Task: estimate the r²SCAN result for a neutral silver monovacancy in AgCrF$_7$ [Pnma] (Ag-rich chemical potentials).
Answer: formation energy without structural relaxation 4.80 eV and net magnetic moment change Δμ 1 μB

Task: estimate the r²SCAN result for a neutral vanadium monovacancy in CaV$_2$O$_6$ [C2/m] (V-rich chemical potentials).
Answer: formation energy without structural relaxation 17.23 eV and net magnetic moment change Δμ 1 μB

Q: What does r²SCAN give for a neutral rhodium monovacancy in CaRh$_2$B$_2$ [Fddd] (Rh-rich chemical potentials)?
A: The formation energy without structural relaxation is 4.26 eV and the net magnetic moment change Δμ is 0.0 μB.

Task: estimate the r²SCAN result for a neutral silver monovacancy in AgZnAsS$_3$ [Cc] (Ag-rich chemical potentials).
Answer: formation energy without structural relaxation 1.31 eV

Q: What does r²SCAN give for a neutral gallium monovacancy in Mn$_2$VGa [Fm$\bar{3}$m] (Ga-rich chemical potentials)?
A: The formation energy without structural relaxation is 3.20 eV.

Task: estimate the r²SCAN result for a neutral manganese vacancy in Mn [P4$_1$32] (Wyckoff position 8c at (0.06, 0.06, 0.06), Mn-rich limit).
Answer: formation energy without structural relaxation 2.05 eV and net magnetic moment change Δμ 3.4 μB

Task: estimate the r²SCAN result for a neutral Te vacancy in Sc7Te [Cmcm] (Te-rich).
Answer: formation energy without structural relaxation 4.02 eV and net magnetic moment change Δμ 3.9 μB